First-principles data

| Crystal | Symmetry | Theory | Result |
|---|---|---|---|
| (H3O)Cs3(SO4)2·H2O | #1 | DFT-r2SCAN | conventional cell volume 321.2 Å³; number of atoms in the cell 20 |
| MgCr3Am4O12 | #2 | r2SCAN+U | unit-cell volume 228.6 Å³; number of atoms in the cell 20 |